Calculations on Ga2TaNb2S6 in R32, rhombohedral with r2SCAN+rVV10 yield a strain ε of the layer when freed from the bulk of 0.0 %, a stacking period per layer in the parent crystal of 7.83 Å and a nearest atom-pair distance across the interlayer gap of 3.49 Å.